First-principles data

AlSc2N3 in R3 / DFT-PBEsol / conventional cell volume (hexagonal axes, 36 atoms) 439.2 Å³
TaCuS2 in R3m / DFT (r2SCAN) / conventional cell volume (hexagonal axes, 12 atoms) 195.2 Å³ / volume per atom 16.27 Å³
MgHg6S2Se5 in R3m / vdW-DF-cx / conventional cell volume (hexagonal axes, Z = 3) 1186 Å³
CuPt-ordered GaInAs2 / PET-OMAD-S (machine-learned potential) / conventional cell volume (hexagonal axes) 306.1 Å³ / number of formula units Z 3 / volume per atom 25.51 Å³